DFT results

Task: estimate the PET-OMAD-S (machine-learned potential) result for GaAl2Sb3 (space group P3m1).
Answer: Tr(κ_L)/3 at 300 K 32.61 W m⁻¹ K⁻¹, phonon thermal conductivity perpendicular to the c-axis at 300 K 33.13 W m⁻¹ K⁻¹, c-axis lattice thermal conductivity at 300 K 31.55 W m⁻¹ K⁻¹ and orientation-averaged phonon thermal conductivity at 300 K for isotopically pure material 33.19 W m⁻¹ K⁻¹

Q: What does r2SCAN meta-GGA give for OsAgO2Cl2 (space group Amm2, No. 38)?
A: The cell volume per atom is 18 Å³ per atom.